{"compound": "Mg3MnSe4", "space_group": "P2/c, #13", "method": "DFT-r2SCAN", "electron mass (at 8° from a) [m_e]": 0.31, "electron mass (along b) [m_e]": 0.33, "electron mass (at 8° from the normal to the ab plane) [m_e]": 0.35}
{"compound": "CaB2GeO6", "space_group": "R-3", "method": "DFT-r2SCAN", "shear modulus (Hill average) [GPa]": 75.40, "Young's modulus (Hill average) [GPa]": 192.4, "elastic constant C11 [GPa]": 342.8, "elastic constant C12 [GPa]": 98.42, "elastic constant C13 [GPa]": 81.78}
{"compound": "AuGaNbTi", "space_group": "Pmmm, #47", "method": "DFT-r2SCAN", "states at the Fermi level [per eV per atom]": 0.53}
{"compound": "AsBCa3O3", "space_group": "P63/mmc, #194", "system": "at 300 K", "method": "DFT-r2SCAN", "lattice thermal conductivity within one 100 nm grain (a) [W/(m K)]": 2.6, "lattice thermal conductivity within one 100 nm grain (b) [W/(m K)]": 2.6, "lattice thermal conductivity within one 100 nm grain (c) [W/(m K)]": 2.2}
{"compound": "Cd3Mg2S5", "space_group": "Imm2, #44", "method": "DFT-r2SCAN", "lowest optical phonon at the zone centre (negative if imaginary) [cm⁻¹]": 43.02, "mean electronic relative permittivity": 4.694, "long-wavelength refractive index (mean over directions)": 2.167}
{"compound": "BiDy3Li4S8", "space_group": "R-3m, #166", "method": "DFT-HSE06", "remark": "4f levels left out", "calculated band gap [eV]": 2.80}
{"compound": "β-Ga2O3", "system": "nearest-neighbor C_O–C_O pair", "method": "DFT-r2SCAN", "remark": "C_O–C_O(+4) may not be converged; the host may rearrange around C_O–C_O(+4)", "metastable transition level above valence band (+5/+4) [eV]": -0.48, "metastable transition level above valence band (+4/+3) [eV]": 1.18}
{"compound": "Ba4Ga3Si20", "space_group": "Pm-3n", "method": "DFT-r2SCAN", "electrons per atom (filled shells, Ba 5p)": 6.0, "band centre from the Fermi level (filled shells, Ba 5p) [eV]": -14.74, "electrons per atom (filled shells, Ga 4s)": 1.1, "band centre from the Fermi level (filled shells, Ga 4s) [eV]": -7.94, "electrons per atom (filled shells, Ga 4p)": 2.3, "band centre from the Fermi level (filled shells, Ga 4p) [eV]": -4.52}